[r2SCAN] Ba4Mg2Sb3As [Cm]: E_f = -1.19 eV per atom
[r2SCAN] FrAm(PO4)2 [C2/m, monoclinic]: E_f = -2.44 eV per atom
[PBEsol] Pb4SnS5 [C2/m, monoclinic]: E_f = -0.54 eV per atom
[MACE-MPA-0 (machine-learned potential)] MgCo2Pb [P4/mmm, tetragonal]: E_f = 0.28 eV per atom
[r2SCAN+rVV10] KLiY2Te4 [Cmcm]: E_f = -1.57 eV per atom
[r2SCAN] In2Ga2P3Bi [Cmm2, orthorhombic]: E_f = -0.24 eV per atom
[r2SCAN] Sc2TaAl9 [P4/mmm, tetragonal]: E_f = -0.39 eV per atom
[r2SCAN+U] Cu6PtO8 [Immm, orthorhombic]: E_f = -0.72 eV per atom
[r2SCAN] Ba2CaAlGe2 [Ibam, orthorhombic]: E_f = -0.58 eV per atom
[r2SCAN] ZnIn2SiN4 [Pc, monoclinic]: E_f = -0.50 eV per atom
[rev-vdW-DF2] TaRu2Cu [I-4m2, tetragonal] (remark: doubtful: it includes the strain energy of another functional's geometry): E_f = -0.03 eV per atom
[PBEsol] Ta4Ti3C7 [R3m, rhombohedral]: E_f = -0.82 eV per atom
[PBEsol+D3(BJ)] Sr2IrH5 [I4mm]: E_f = -0.67 eV per atom
[r2SCAN] CoMoSe4 [P2/c, monoclinic]: E_f = -0.32 eV per atom
[SG4] K2InGaH4 [Amm2, orthorhombic]: E_f = -0.12 eV per atom
[r2SCAN] Tl3Mn3VS8 [R-3m, rhombohedral]: E_f = -0.80 eV per atom
[r2SCAN] La2Mn2O3Se2 [I4/mmm, tetragonal]: E_f = -2.54 eV per atom
[PBEsol] niobium tin carbide MAX phase: E_f = -0.52 eV per atom
[rev-vdW-DF2] Zr2VSSe5 [P3m1, trigonal]: E_f = -1.14 eV per atom
[r2SCAN] AcMnIO6 [P312]: E_f = -1.77 eV per atom
[PBEsol] In3Al2NSb4 [Imm2]: E_f = -0.10 eV per atom
[PET-MAD-S 1.6 (machine-learned potential)] Pt2PbGa2 [P63/mmc, hexagonal]: E_f = -0.52 eV per atom
[r2SCAN+D3(BJ)] In6S2Se2Te5 [C2/m, monoclinic]: E_f = -0.51 eV per atom
[r2SCAN] RbTaSI3Cl [P1, triclinic]: E_f = -1.27 eV per atom
[r2SCAN] LaAg4Sn [F-43m]: E_f = -0.23 eV per atom
[r2SCAN+rVV10] Y2Sb2O [C2/m, monoclinic]: E_f = -1.98 eV per atom
[r2SCAN] Fe6RhPd [Cmmm]: E_f = -0.07 eV per atom
[HSE06] Cs3K3H4F2 [C2, monoclinic]: E_f = -1.03 eV per atom
[r2SCAN] CsErTe2 [R-3m] (remark: not the ground state; doubtful: the cell isn't fully relaxed): E_f = -1.77 eV per atom
[HSE06+D3(BJ)] ordered In1.5Al0.5S3 [Cm, monoclinic]: E_f = -0.88 eV per atom
[r2SCAN] Zr8O3N4 [R-3m, rhombohedral]: E_f = -2.12 eV per atom
[r2SCAN+U] trititanium pentoxide [P21/c, monoclinic]: E_f = -3.21 eV per atom [experimental value: Ti3O5 (A (low-temperature solid), C2/m): formation enthalpy = -2459.2 kJ/mol (298 K)]